r²SCAN+rVV10 predicts that C2/c MgGeO3(110) on Pm-3m TlCl(110) has an interface separation energy of 0.719 J/m^2, a smallest cross-interface atomic separation of 2.36 Å and an interface dipole of 0.577 eV.
r²SCAN predicts that the As1 Ga4 N2 P1 (010) surface [Cm] (5.3 Å thin film) has an average nearest-neighbor distance of 2.015 Å, a film thickness measured between the outermost atomic centers of 4.530 Å and a separation of the closest pair of atoms of 1.854 Å.
PET-OMat-S (machine-learned potential) predicts that As2 Mo1 Nb1 [P3m1] has a bulk modulus B of 163 GPa.
r²SCAN+U shifted to the HSE06 gap predicts that Cl1 Fe1 Mo1 O4 [P4/nmm] has a direct absorption onset at α = 1 μm⁻¹ of 3.50 eV, a theoretical onset–gap separation (E$_{onset}$ − E$_{gap}$) of 0.05 eV, a direct absorption onset at α = 10 μm⁻¹ of 3.72 eV, an absorption coefficient at 589 nm from direct transitions of 0.00 per μm and an ideal solar cell efficiency η (thickness L = 0.5 μm, direct absorption) of 1.3 %.
HSE06 gives Ca1 N2 O4 Sr1 Ta2 [P2$_1$] an E$_f$ of -2.5 eV/atom.
r²SCAN+rVV10 gives Bi1 In1 Sn2 [R3m] a theoretical band gap with SOC of 0.00 eV.
r²SCAN gives Sn2 Sr3 Zn4 [C2/m] a density of states at the Fermi energy of 0.37 per eV per atom.
HSE06 predicts that Ag vacancy in AgAuTeSe3 [P21/m] has a (0/-1) acceptor level above the valence band of 0.02 eV and a (0/-1) acceptor level below the conduction band of 0.21 eV.
r²SCAN gives Ga1 O6 Sm3 [Cmc2$_1$] (evaluated at temperature T = 300 K) a κ$_{ph}$ ∥ a of 4.9 W m⁻¹ K⁻¹, a lattice thermal conductivity along the b axis of 4.2 W m⁻¹ K⁻¹ and a phonon thermal conductivity parallel to c of 6.2 W m⁻¹ K⁻¹.
r²SCAN gives Ca1 La4 O13 Si3 [P6$_3$] (evaluated at temperature T = 600 K) a third-order force as a percentage of the second-order force for classical thermal displacements of 20, a percent 4-phonon contribution to τ⁻¹ of heat-carrying phonons of 24 and a percentage of κ$_{lat}$ carried by phonon coherences of 53.
r²SCAN+rVV10 predicts that Ba4 In1 O1 [Cmcm] has a principal EFG component V$_{zz}$ at the In site of 6.81 ×10²¹ V/m², an electric field gradient asymmetry η at the indium nucleus of 0.17, an abs(C$_Q$) for In of 127 MHz, a highest In NQR frequency of 21.1 MHz, a principal EFG component V$_{zz}$ at the O site of 0.82 ×10²¹ V/m² and an electric field gradient asymmetry η at the oxygen nucleus of 0.35.
r²SCAN predicts that La1 O6 Pd1 Sb1 [P312] has a root-mean-square displacement of La along one axis at 298 K of 0.077 Å, a root-mean-square displacement of Pd along one axis at 298 K of 0.061 Å, a root-mean-square displacement of Sb along one axis at 298 K of 0.063 Å and a root-mean-square displacement of O along one axis at 298 K of 0.087 Å.